Computed values

With r²SCAN, we obtain for orthorhombic Zr3Ni4Si3Ge (Imm2) (-3% isotropic strain within the (001) plane) a density of states within about 0.4 eV of the Fermi level of 0.364 states/eV per atom, an energy relative to the unstrained cell of 31.00 meV/atom and a mean in-plane stress, positive in tension of -12.13 GPa.

Calculations on Ir2In2B (C2/m) with N12 yield a density of states within about 0.4 eV of the Fermi level of 0.334 states/eV per atom.

Calculations on Au6Sn2Bi3Sb (Amm2) (+1.6% uniaxial strain along [001]) with r²SCAN yield a density of states within about 0.4 eV of the Fermi level of 0.401 states/eV per atom, an energy relative to the unstrained cell of 1.852 meV/atom and a uniaxial stress, positive in tension of 1.527 GPa.

Calculations on orthorhombic ZrTi2N (Cmmm) with LDA yield a density of states within about 0.4 eV of the Fermi level of 0.621 states/eV per atom.

With HSE06, we obtain for orthorhombic Ru6Cd5P (Immm) (in the unit cell of Ru6In5P) a density of states within about 0.4 eV of the Fermi level of 0.633 states/eV per atom.

With PBEsol, we obtain for tetragonal Mn2CoAl3 (P4/mmm) a density of states within about 0.4 eV of the Fermi level of 0.523 states/eV per atom, a spin polarisation near the Fermi level of -26.25 % and a largest spin moment on one atom of 2.274 μB.

Calculations on a neutral Li-on-Mo antisite in layered LiMoO2 (R-3m) (28-atom cell) with r²SCAN yield a density of states within about 0.4 eV of the Fermi level of 0.201 states/eV per atom.

With HSE06, we obtain for HfInN2 (P4/nmm) (4 + 4 superlattice) a density of states within about 0.4 eV of the Fermi level of 0.172 states/eV per atom.

Calculations on A15 Nb3Sn (Pm-3n) with HISS yield a density of states within about 0.4 eV of the Fermi level of 0.927 states/eV per atom.

Calculations on rhombohedral TiZrCN (R3m) with SG4 yield a density of states within about 0.4 eV of the Fermi level of 0.300 states/eV per atom.

With LDA, we obtain for Ta2Ru (Fmmm) a density of states within about 0.4 eV of the Fermi level of 0.822 states/eV per atom.

With r2SCAN-L, we obtain for tetragonal Y2Ru3PtSi4 (P-4m2) a density of states within about 0.4 eV of the Fermi level of 0.441 states/eV per atom.

With PBEsol+U, we obtain for a neutral Cu vacancy defect (Vac_Cu) in cubic Ra2CuPoO6 (Fm-3m) (40 atoms per supercell) a density of states within about 0.4 eV of the Fermi level of 0.733 states/eV per atom.

With r²SCAN, we obtain for Pd substituting for Cu (Pd_Cu) in orthorhombic Pt5Cu2Ga (Pbam) (site fraction 1/8) a density of states within about 0.4 eV of the Fermi level of 0.611 states/eV per atom.

With r²SCAN, we obtain for tetragonal CaCrCoC2 (I-4m2) (120° spiral spin structure) a density of states within about 0.4 eV of the Fermi level of 0.442 states/eV per atom.

Calculations on trigonal BaCa3Al8 (P3m1) with LDA yield a density of states within about 0.4 eV of the Fermi level of 0.491 states/eV per atom.

Calculations on monoclinic ZrNbMo2SiGe (Pm) (superlattice with a 1 + 1 repeat) with HSE06 yield a density of states within about 0.4 eV of the Fermi level of 0.463 states/eV per atom.

With PBEsol, we obtain for cubic Sc2Ir2O7 (Fd-3m) a density of states within about 0.4 eV of the Fermi level of 0.499 states/eV per atom.

Calculations on monoclinic Sc3Hf2ZrIr6 (C2/m) with PBEsol yield a density of states within about 0.4 eV of the Fermi level of 0.545 states/eV per atom, a shear modulus (Hill average) of 76.91 GPa, a Young's modulus (Hill average) of 204.6 GPa, a highest zone-centre vibration of the computed cell of 274.3 cm⁻¹, an energy of mixing from ScHfIr2 and ScZrIr2 in the Cmmm structure of 0.475 meV/atom and a Poisson's ratio (Hill average) of 0.330.

Calculations on a neutral Zr vacancy defect (Vac_Zr) in tetragonal ZrIn3 (I4/mmm) (36 atoms per supercell) with HISS yield a density of states within about 0.4 eV of the Fermi level of 0.307 states/eV per atom.

Calculations on a neutral Si-on-Ge antisite (site 3 of 7) in Ge7SiC4 (P3m1) (36-atom cell) with r²SCAN yield a density of states within about 0.4 eV of the Fermi level of 0.162 states/eV per atom.

Calculations on a neutral N vacancy defect (Vac_N) in rhombohedral Hf6NO (R-3) (32 atoms per supercell) with r²SCAN yield a density of states within about 0.4 eV of the Fermi level of 0.465 states/eV per atom.

Calculations on hexagonal FeIr3 (P6_3/mmc) with SCAN (remark: not the ground state) yield a density of states within about 0.4 eV of the Fermi level of 0.894 states/eV per atom, a spin polarisation near the Fermi level of 42.89 % and a largest spin moment on one atom of 3.143 μB.

With HISS, we obtain for Pt substituting for Ru (site 1 of 4) in Ru4Rh (P-3m1) (4.17% Pt) a density of states within about 0.4 eV of the Fermi level of 0.683 states/eV per atom.